When EuOs$_{2}$P$_{2}$ in I4/mmm is calculated with r2SCAN, the one-dimensional rms displacement of Eu atoms at 298 K is 0.097 angstrom, the one-dimensional rms displacement of Os atoms at 298 K is 0.079 angstrom and the one-dimensional rms displacement of P atoms at 298 K is 0.081 angstrom.

When the AgAlSe$_{2}$(110)/Rb$_{2}$P$_{3}$(001) interface is calculated with r²SCAN+rVV10 with HSE06 band edges, the hole barrier from the film into the substrate is -1.51 eV and the electron barrier from the substrate into the film is -0.55 eV.

We ran r2SCAN on NbV$_{4}$Ir$_{5}$ in P4/mmm (remark: metallic, and in good metals electrons carry most of the heat) and found that its Pugh ratio (K/G) is 2.08, its speed of longitudinal sound waves is 5.53 km s⁻¹, its transverse speed of sound is 2.99 km s⁻¹, its average elastic wave velocity v$_{m}$ is 3.34 km s⁻¹, its Debye temperature (Θ$_{D}$) is 411 K and its minimum phonon thermal conductivity is 1.1 W m-1 K-1.

When Na$_{2}$Ni$_{2}$B$_{12}$O$_{21}$ in C2/c is calculated with r²SCAN+U, the avg. Bader charge (Na) is 0.91 e, the avg. Bader charge (Ni) is 1.40 e, the avg. Bader charge (B) is 2.43 e and the avg. Bader charge (O) is -1.61 e.

We ran r²SCAN+rVV10 on CsRbK$_{2}$OI$_{2}$ in I4mm and found that its number of electrons in occupied 5p states per Cs atom is 6.0, its centroid of the occupied Cs 5p PDOS (E$_{VBM}$ = 0) is -8.98 eV, its number of electrons in occupied 4p states per Rb atom is 6.0, its centroid of the occupied Rb 4p PDOS (E$_{VBM}$ = 0) is -11.69 eV, its number of electrons in occupied 3p states per K atom is 6.0 and its centroid of the occupied K 3p PDOS (E$_{VBM}$ = 0) is -13.87 eV.

We ran r2SCAN on Rh$_{2}$SnSb in Pmc2$_{1}$ and found that its number of electrons in occupied 5s states per Sb atom is 1.6, its occupied Sb 5s band centre relative to E$_{F}$ is -10.07 eV, its number of electrons in occupied 5p states per Sb atom is 3.1 and its occupied Sb 5p band centre relative to E$_{F}$ is -3.95 eV.

When o'-P2O5 in Pnma (at 600 K) is calculated with r²SCAN+rVV10, the lattice thermal conductivity κ$_{L}$ is 4.0 W m-1 K-1, the lattice thermal conductivity κ$_{pure}$ of isotopically pure material is 4.1 W m-1 K-1, the lattice contribution to the thermal conductivity with 100 nm grains is 3.6 W m-1 K-1, the thermal diffusivity α (lattice only) is 1.3 mm²/s, the volumetric specific heat at constant volume is 3.02 MJ/(m³ K) and the heat-capacity-weighted anharmonic linewidth (% of frequency) is 2.9.

We ran r²SCAN+U on Ce$_{4}$CBr$_{4}$Cl in C2/m and found that its μ_0M_s is 0.025 T and its DOS spin polarization at E$_{F}$ is -21 %.

When p-type carriers in Ba$_{5}$Sb$_{4}$ in Cmce is calculated with r²SCAN+SOC (remark: The undoped crystal's own electrons and holes change the coefficient by 10 μV/K or more up to 10¹⁹ per cm³ at 600 K and up to 10²⁰ at 900 K, and the second set's often at heavier doping and lower temperature too. Those values hang on the gap, and on giving electrons and holes the same relaxation time. r2SCAN usually makes a gap too narrow. HSE06 gives these bands a gap of 0.69 eV), the Seebeck coefficient at 900 K and a carrier concentration of 1e+18 cm⁻³ is 69 uV/K, the Seebeck coefficient at 900 K and a carrier concentration of 1e+19 cm⁻³ is 114 uV/K, the Seebeck coefficient at 900 K and a carrier concentration of 1e+20 cm⁻³ is 193 uV/K and the Seebeck coefficient at 900 K and a carrier concentration of 1e+21 cm⁻³ is 43 uV/K.

In the lab, FeBr3 (R-3) shows a formation enthalpy of -268.2 kJ/mol, or -0.6949 eV/atom (298 K). When FeBr$_{3}$ (ferric bromide) in P1 is calculated with r²SCAN+U+rVV10, the enthalpy of formation is -0.57 eV atom⁻¹.

When BaAu$_{2}$O$_{4}$ in I4$_{1}$/a is calculated with r²SCANh, the ε$_{s}$ is 9.7.

When NbRh$_{3}$ (111) in Pm-3m (top layer NbRh$_{3}$, then NbRh$_{3}$) is calculated with r2SCAN, the mean in-plane tensile surface stress is 1.8 N/m.